DFT results

1. orthorhombic perovskite-type YAlO3(001) covered by Rh(111): r2SCAN+rVV10 with HSE06 band edges electron barrier 3.83 eV
2. Al2O3(0001) (corundum type) covered by Ta(110): r2SCAN+rVV10 with HSE06 band edges electron barrier 4.12 eV
3. spinel-type MgAl2O4(001) covered by Ru(0001): r2SCAN+rVV10 with HSE06 band edges electron barrier 3.21 eV
4. Ni3S2(10-11) deposited on ZnGa2O4(100): r2SCAN+rVV10 with HSE06 band edges (remark: this method failed a lab check: a barrier's change between two metals on one substrate) electron barrier 0.45 eV, hole barrier 3.97 eV
5. Zr-terminated orthorhombic perovskite-type SrZrO3(010) covered by TiN(001): r2SCAN+rVV10 with HSE06 band edges electron barrier 1.08 eV
6. Ir(111) deposited on Li2PdO2(001): r2SCAN+rVV10 with HSE06 band edges (remark: this method failed a lab check: a barrier's change between two metals on one substrate) electron barrier 1.63 eV, hole barrier 1.62 eV
7. Zr5Si3(0001) deposited on rhombohedral Al2O3(0001): r2SCAN+rVV10 with HSE06 band edges (remark: this method failed a lab check: a barrier's change between two metals on one substrate) electron barrier 3.63 eV, hole barrier 4.57 eV
8. LaMg(100) deposited on CaTe(100): r2SCAN+rVV10 with HSE06 band edges (remark: this method failed a lab check: a barrier's change between two metals on one substrate) electron barrier 0.09 eV, hole barrier 1.93 eV
9. carbon replacing silicon at the interface between ZrSi2(010) and Si(001), sheet concentration of 1.69×10¹⁴ atoms/cm²: hybrid DFT (HSE06) (remark: another sort of site lies lower; a lone dopant may differ; an idealized interface; the same calculation in r2SCAN failed its lab check) electron barrier 0.51 eV, hole barrier 0.64 eV
10. Si(100) covered by YRh: r2SCAN with HSE06 band edges (remark: this method failed its lab check) electron barrier 0.06 eV, hole barrier 1.06 eV
11. SrO-terminated cubic perovskite-type SrTiO3(001) covered by Ni(001): r2SCAN+rVV10 with HSE06 band edges electron barrier 0.786 eV
12. Pt3Ge2(100) deposited on MgGeN2(100): r2SCAN+rVV10 with HSE06 band edges (remark: this method failed a lab check: a barrier's change between two metals on one substrate) electron barrier 2.27 eV, hole barrier 1.90 eV
13. 1L-ZrSe2 in contact with Au(100): r2SCAN+rVV10 with HSE06 band edges (remark: this method failed a lab check: a barrier's change between two contacts, against spectra) electron barrier 0.284 eV, hole barrier 0.759 eV
14. BaO-terminated cubic perovskite-type BaZrO3(001) covered by Pt(001): r2SCAN+rVV10 with HSE06 band edges electron barrier 2.06 eV
15. P4/nmm TaMoN(001) on Ia-3 AgSbF6(100): r2SCAN+rVV10 with HSE06 band edges (remark: this method failed a lab check: a barrier's change between two metals on one substrate) electron barrier 0.11 eV, hole barrier 3.22 eV
16. Pm-3m SrTl(111) on Pnma NdBO3(011): r2SCAN+rVV10 with HSE06 band edges (remark: this method failed a lab check: a barrier's change between two metals on one substrate; 4f levels left out) electron barrier 1.41 eV, hole barrier 5.02 eV
17. Ge(111) covered by LaZn4: r2SCAN with HSE06 band edges (remark: this method failed its lab check) electron barrier 0.50 eV, hole barrier 0.16 eV
18. hexagonal YSi2(10-10) deposited on CaCl2(010), fit 2: r2SCAN+rVV10 with HSE06 band edges (remark: this method failed a lab check: a barrier's change between two metals on one substrate) electron barrier 3.02 eV, hole barrier 4.02 eV
19. c-BN(001) covered by Na: r2SCAN with HSE06 band edges (remark: this method failed its lab check) electron barrier 1.32 eV, hole barrier 4.46 eV
20. Si(100) covered by ZrSi2, with Mg segregation: r2SCAN with HSE06 band edges (remark: this method failed its lab check) electron barrier 0.43 eV, hole barrier 0.69 eV
21. Pbcn W2C(111) on P21/c HfO2(111): r2SCAN+rVV10 with HSE06 band edges (remark: this method failed a lab check: a barrier's change between two metals on one substrate) electron barrier 1.34 eV, hole barrier 4.32 eV
22. Cr(110) on AlF3(11−20) (rhombohedral trifluoride structure): r2SCAN+rVV10 with HSE06 band edges electron barrier 3.33 eV